Calculated properties

* TiRh4In3 (I4/mmm): PBEsol volume 15.8 Å³ per atom